DFT results

compound  space group  method  result
AlTa3S6  P63/mcm, no. 193  DFT (r2SCAN)  optical reflectivity R at 450 nm 40 %; optical reflectivity R at 550 nm 38 %; optical reflectivity R at 633 nm 38 %; optical reflectivity R at 650 nm 39 %
Na2SrOsO6  P21/c, no. 14  DFT (r2SCAN)  density of states effective mass for electrons 0.88 m_0; NC (300 K) 2.1e+19 cm⁻³; gap to the next-higher conduction band 0.24 eV; hole effective mass mp* 7.7 m_0; hole density-of-states effective mass 11 m_0; VB effective density of states at 300 K 8.7e+20 cm⁻³